Simulation summary

tetragonal PtCoMnMg (No. 111) | DFT-PBEsol | D_calc: 10.39 g/cm3 | mean nearest-neighbour distance: 2.555 angstrom | lattice constant a: 5.959 angstrom | c-axis lattice parameter: 5.999 angstrom
rhombohedral Zr5C4O (0001) surface (No. 166), terminated by a half-occupied layer of O over Zr | DFT (r2SCAN) | shift of the outer O atoms toward the vacuum, relative to the slab midplane: -0.35 angstrom
orthorhombic InCdNO (No. 26) | DFT (r2SCAN) | volume: 16.0 Å³ per atom
rhombohedral La8Ge3PTe4 (No. 166) | r2SCAN+rVV10 | N_5p(E_F) of Te in states/(eV·Te atom): 0.041
orthorhombic InAl5Pd3Ru3 (No. 35) | LAK | DOS within ~0.4 eV of E_F: 0.216 states/eV per atom
trigonal Mg3Sb2 (No. 164), O atom occupying a Sb lattice site (O_{Sb}), growth conditions giving the lowest defect formation energy | r2SCAN+rVV10 with HSE06 band edges | defect formation energy with E_F halfway between the VBM and CBM: 1.57 eV
monoclinic CuLaBaTe3 (No. 11) | r2SCAN+rVV10 | ΔE(VB1–VB2): 0.01 eV
orthorhombic AgPdSr (No. 63) | DFT (r2SCAN) | λ at the reflectance dip: 420 nm | R_min at the reflectivity dip: 36 %
orthorhombic CaAlSiO5H (No. 19) | DFT (r2SCAN) | lattice vibrational free energy at 50 K: 112 meV per atom | lattice vibrational free energy at 100 K: 112 meV per atom | lattice vibrational free energy at 200 K: 108 meV per atom | lattice vibrational free energy at 298 K: 98 meV per atom | lattice vibrational free energy at 600 K: 40 meV per atom | lattice vibrational free energy at 1000 K: -87 meV per atom
orthorhombic Bi3Zr (No. 63) | r2SCAN+rVV10 | N_4d(E_F) of Zr in states/(eV·Zr atom): 0.64 | N_6s(E_F) of Bi in states/(eV·Bi atom): 0.036 | N_6p(E_F) of Bi in states/(eV·Bi atom): 0.32
MgSc2N (P63/mmc) | DFT (r2SCAN) | formation energy from the elements: -1.08 eV/atom
ScPO4 (Cmcm) | DFT (r2SCAN) | ΔE(VB1–VB2): 0.00 eV